Simulation summary

| Formula | Symmetry | Functional | Bulk modulus [GPa] |
|---|---|---|---|
| tetragonal Ta3Te2 | I4/mmm, no. 139 | r²SCAN+D4 | 63 |
| rhombohedral Ag6AlF12 | R-3, no. 148 | DFT (r2SCAN) | 67 |
| hexagonal SmIrIn | P-62m, no. 189 | DFT (r2SCAN) | 115 |
| cubic RbCsS | F-43m, no. 216 | PET-MAD-S 1.6 (machine-learned potential) | 16 |
| Cd3Hg3Se2Te2S2 | Cm | Stillinger-Weber (force field) | 52 |
| tetragonal SrHfPt | P4/nmm, no. 129 | DFT (r2SCAN) | 60 |
| rhombohedral Th2Zn17 | R-3m, no. 166 | DFT (r2SCAN) | 102 |
| orthorhombic ScPd6In5 | Cmmm, no. 65 | DFT (r2SCAN) | 133 |